Calculated properties

We ran DFT-r2SCAN on BaPt3 (space group R-3m) and found that its states at the Fermi level per eV per atom of its element (Ba 5d) is 0.13 and its states at the Fermi level per eV per atom of its element (Pt 5d) is 0.53.

We ran DFT-r2SCAN on Ca2Ni3 (space group Immm) and found that its states at the Fermi level per eV per atom of its element (Ca 3d) is 0.17 and its states at the Fermi level per eV per atom of its element (Ni 3d) is 0.64.

When NiPdCuSn (space group I-4m2) is calculated with DFT-r2SCAN, the states at the Fermi level per eV per atom of its element (Ni 3d) is 0.62, the states at the Fermi level per eV per atom of its element (Pd 4d) is 0.25, the states at the Fermi level per eV per atom of its element (Cu 3d) is 0.093, the states at the Fermi level per eV per atom of its element (Sn 5s) is 0.053 and the states at the Fermi level per eV per atom of its element (Sn 5p) is 0.43.

We ran DFT-r2SCAN on CaMg2Al9 (space group R-3m) and found that its states at the Fermi level per eV per atom of its element (Ca 3d) is 0.43 and its states at the Fermi level per eV per atom of its element (Al 3p) is 0.31.